First-principles data

Task: estimate the r2SCAN+rVV10 result for C18H20N4NiO6 in P-1.
Answer: calculated smallest direct gap 3.20 eV

Task: estimate the HSE06 result for Ba2 F2 Fe2 O1 S2 in I4/mmm.
Answer: largest single-site spin moment (m$_{max}$) 3.531 μ_B

Q: What does r2SCAN give for Sc2Pt4AlSi3 in P-4m2?
A: The ⟨ε$_{2}$^inter⟩ (800–2500 nm) is 25.

Task: estimate the r2SCAN result for Ga1 Sc2 Si2 in P4/mbm.
Answer: ω$_{p}$ 3.76 eV, r.m.s. Fermi speed 5.77 ×10⁵ m/s, electrical resistivity times electron MFP 21.0 ×10⁻¹⁶ Ω m², lowest Drude plasma frequency 3.37 eV, maximum Drude plasma frequency 3.95 eV and resistivity–mean free path product along the best axis 20.3 ×10⁻¹⁶ Ω m²

Task: estimate the r2SCAN+rVV10 result for As2 Bi1 S4 in P1.
Answer: 45 component of the elastic stiffness tensor in Voigt notation -4.3 GPa, 46 component of the elastic stiffness tensor in Voigt notation 3.3 GPa and 56 component of the elastic stiffness tensor in Voigt notation -5.0 GPa

Task: estimate the r2SCAN result for Ca1 La1 Y1 in P4/nmm.
Answer: shear modulus μ 15.6 GPa, tensile modulus 38.7 GPa, Poisson's ratio σ 0.24, density ρ 3.87 g/cc, inverse volume compressibility 24.8 GPa and Ranganathan–Ostoja-Starzewski anisotropy index 1.1

Q: What does HSE06 give for a Cu$_{\mathrm{Si}}$ center in a-O-Si-N (36.4 at.% Si and 18.2 at.% N, balance O) (remark: this method missed its lab check in oxides; a learned potential made the glass; HSE06 spreads holes too much in silica)?
A: The standard deviation of the site distribution of vertical levels for the -1 to -2 transition, referenced to the valence band top is 0.71 eV and the standard deviation of the site distribution of vertical levels for the -2 to -1 transition, referenced to the valence band top is 0.51 eV.

Q: What does r2SCAN + SOC give for C$_{16}$H$_{12}$N$_{2}$O in P1?
A: The energy separation of the spin-split valence bands is 0.00 meV and the conduction-band spin splitting is 0.00 meV.

Task: estimate the r2SCAN+U result for YFeW2O8 in P-1.
Answer: electron effective mass m$_{n}$* (density of states) 6.6 m0, effective density of states in the conduction band at 300 K 4.2e+20 per cm³, CB1–CB2 separation within the CBM spin channel 0.02 eV, hole eff. mass 8.9 m0, hole density-of-states effective mass 5.9 m0 and valence band effective density of states N$_{v}$ at 300 K 3.6e+20 per cm³

Task: estimate the PBEsol+U result for a Cr1 Ge2 Li1 O6(001) slab in C2/c (10.2 Å slab).
Answer: magnetization M 0.30 μ_B/atom

Task: estimate the r2SCAN+rVV10 result for C$_{16}$H$_{12}$O$_{2}$S in P-1.
Answer: m$_{e}$* at 22° from [101] 4.2 m0, m$_{e}$* at 9° from [10−1] 9.3 m0 and effective electron mass at 12° to the b* axis 11 m0

Task: estimate the r2SCAN with HSE06 band edges result for a N$_{\mathrm{O}}$ center in orthorhombic Cs$_{2}$SO$_{4}$ (4c site at fractional coordinates (0.2, 0.25, 0.45), growth optimized for forming this defect).
Answer: defect formation energy ΔH$_{D}$,q (q = +1, E$_{F}$ = E$_{V}$) 1.92 eV, defect formation energy ΔH$_{D}$,q (q = 0, E$_{F}$ = E$_{V}$) 3.22 eV and defect formation energy ΔH$_{D}$,q (q = -1, E$_{F}$ = E$_{V}$) 6.47 eV

Task: estimate the r2SCAN result for In1 O1 Sc1 in R-3m.
Answer: ρλ product along the least favorable axis 48.0 ×10⁻¹⁶ Ω m²

Q: What does HSE06 give for ordered AlP$_{0.6}$As$_{0.2}$Sb$_{0.2}$ in R3m?
A: The calculated E$_{g}$ is 0.72 eV.

Task: estimate the r2SCAN+U result for Nb3V(PO4)6 in P1.
Answer: d$_{NN}$(P–O) 1.49 Å, d$_{NN}$(Nb–O) 1.94 Å and d$_{NN}$(V–O) 1.99 Å

Q: What does r2SCAN+rVV10 give for C$_{9}$H$_{14}$Br$_{5}$Cu$_{2}$N in P-1?
A: The magnetization M is 0.00 μ_B/atom.